First-principles data

Pd2AgZn in P4/mmm / rMS-RPBEl / unit cell volume 60.01 Å³ / number of atoms in the cell 4 / volume per atom 15.00 Å³
In2SeI4 in #139 / DFT-PBEsol / unit cell volume (14 atoms) 533.3 Å³ / volume per atom 38.09 Å³